r2SCAN meta-GGA run on RbAcW₂O₈ [C2/m] finished: electron density of states mass = 11 m_e, effective density of conduction states at 300 K = 9.4e+20 per cm³, distance to the next conduction band = 0.00 eV, hole mass = 5.7 m_e, hole density of states mass = 8.7 m_e, effective density of valence states at 300 K = 6.4e+20 per cm³